First-principles data

Al2NP (#187) was studied in PBE+D3(BJ), where its unit-cell volume (4 atoms) equals 76.98 Å³. Within r2SCAN, Ga4NbZr (#26) is found to have a unit-cell volume of 202.8 Å³, a number of atoms in the cell of 12 and a volume per atom of 16.90 Å³. Within HSE06, rock salt GaP is found to have a unit-cell volume (Z = 4) of 133.7 Å³. Ta2TiMo9 (Immm) was studied in HSE06, where its unit-cell volume equals 378.5 Å³ and its number of atoms in the cell equals 24.